Calculated properties

DyRh3B2 (P6/mmm)
functional: r2SCAN
remark: 4f moments left out
total magnetic moment: 0.00 μB/formula unit

MnPtO4 (P2/m)
functional: r²SCAN+U
remark: the magnetic order is undecided
total magnetic moment: 3.1 μB/formula unit

Li2PbSnBi6 (R3m)
functional: r²SCAN+rVV10
total magnetic moment: 0.00 μB/formula unit

Sc2V6Ru16ZnGe3Sb4 (R-3m)
functional: r2SCAN
total magnetic moment: 0.00 μB/formula unit

K6RhF12 (P-1)
functional: r2SCAN
total magnetic moment: 3.00 μB/formula unit

Sc2SnSiSe6 (R3)
functional: r²SCAN+rVV10
total magnetic moment: 0.00 μB/formula unit

CoMnO2 (P3m1)
functional: r²SCAN+U
total magnetic moment: 0.00 μB/formula unit

La2FeAlO6 (I4/m)
functional: PBEsol+U
remark: not the ground state
total magnetic moment: 5.0 μB/formula unit

K3Ag3As2 (R-3m)
functional: r²SCAN+rVV10
total magnetic moment: 0.00 μB/formula unit

Ba2CrRuO6 (P63mc)
functional: PBE+U
total magnetic moment: 0.00 μB/formula unit

La2TaN3 (C2/c)
functional: r2SCAN
total magnetic moment: 0.00 μB/formula unit

La2FeNiGa4 (Amm2)
functional: WC
remark: another spin order may be lower
total magnetic moment: 1.97 μB/formula unit